First-principles data

| Compound | Theory | Remark | Ideal work of separation (W_sep) [J/m²] |
|---|---|---|---|
| P42/mnm CoGa3(100) on F-43m CdTe(110) | r2SCAN+rVV10 | this method failed a lab check: work of separation | 1.04 |
| Cu (111)/NaBr (100) interface, coincidence cell 2 | r2SCAN+rVV10 | this method failed a lab check: work of separation | 0.428 |